With DFT (PBEsol), we obtain for Cu₄PdSn in C2 a unit cell volume of 161.6 Å³ and a number of atoms in the cell of 12.
Calculations on fcc Fe in Fm-3m with PET-OMat-S (machine-learned potential) (remark: not the ground state) yield a unit cell volume (4 atoms) of 41.33 Å³.